We ran GGA-PBEsol on cubic perovskite BaNbO$_{3}$ (space group Pm$\bar{3}$m, No. 221) and found that its ΔH$_{f}$ is -2.96 eV/atom.